With r2SCAN meta-GGA, we obtain for TlCd2InF8 (P2/m) a theoretical band-gap energy of 2.50 eV.